First-principles data

According to r2SCAN, alpha-BeSO4 has an electron Fröhlich parameter α_e of 1.63, an electron-polaron binding energy E_b of 195 meV, an electron polaron mass of 0.81 m₀ and a ⟨ħω_LO⟩ of 117 meV.
According to BEEF-vdW, the (11-20) surface of SrCaZn2Si2 (P-3m1) (4.2 Å film) has a workfunction of 3.20 eV.